With r2SCAN, we obtain for TiMn5Rh6 (Cmmm) a N(E_F) of 0.55 per eV per atom.

Calculations on rhodarsenide (Rh₂As) with r2SCAN yield a N(E_F) of 0.67 per eV per atom.

Calculations on Tl3Th2PuTe6 (C2/m) with r²SCAN+rVV10 yield a N(E_F) of 0.43 per eV per atom.

Calculations on orthorhombic Ti₂AuIn (Pmmn, #59) with r2SCAN yield a N(E_F) of 0.45 per eV per atom.

With r2SCAN, we obtain for Ag2GaSnS4 (I-4) a N(E_F) of 0.24 per eV per atom.

With r2SCAN, we obtain for rhombohedral In₆SbO₁₂ (R3̄, #148) a N(E_F) of 0.41 per eV per atom.

With r2SCAN, we obtain for Li4Pu3ZrS8 (R-3m) a N(E_F) of 0.48 per eV per atom.

With r2SCAN, we obtain for tetragonal Sc₅InGa₂ (I4/mcm, #140) a N(E_F) of 0.56 per eV per atom.

With r2SCAN, we obtain for hexagonal Gd₃CoAl₃Ge₂ (P6̄2m, #189) a N(E_F) of 0.23 per eV per atom.

With r2SCAN, we obtain for monoclinic CaGaAl (C2/m, #12) a N(E_F) of 0.27 per eV per atom.

With r2SCAN, we obtain for Zr3Pd4P3 (Pnma) a N(E_F) of 0.47 per eV per atom.

Calculations on AuSn2 (I4/mcm) with r2SCAN yield a N(E_F) of 0.35 per eV per atom.

Calculations on orthorhombic VCo₂Pt₆ (Fmmm, #69) with r2SCAN yield a N(E_F) of 0.61 per eV per atom.

With r2SCAN, we obtain for orthorhombic Ca₆Si₂Bi (Immm, #71) a N(E_F) of 0.36 per eV per atom.

Calculations on monoclinic Sr₂Ru₂BP₂ (C2/m, #12) with r2SCAN yield a N(E_F) of 0.33 per eV per atom.

Calculations on rhombohedral TbCo₁₂B₆ (R3̄m, #166) with r2SCAN yield a N(E_F) of 0.58 per eV per atom.

Calculations on hexagonal TbNiZn (P6̄2m, #189) with r2SCAN yield a N(E_F) of 0.69 per eV per atom.

With r2SCAN, we obtain for CoNiSb (P4/nmm) a N(E_F) of 1.01 per eV per atom.

Calculations on rhombohedral SrLa₂Rh₉ (R3̄m, #166) with r2SCAN yield a N(E_F) of 1.00 per eV per atom.